Computed values

Silicon-site boron (B_{Si}) in Mg₂Al₄Si₅O₁₈ (Cccm) (4a position (0, 0, 0.25), optimal growth conditions for forming this defect) was studied in r²SCAN with HSE06 band edges (remark: further charges may be stable), where its formation energy at the VBM for charge state 0 equals 1.76 eV and its formation energy at the VBM for charge state -1 equals 4.58 eV.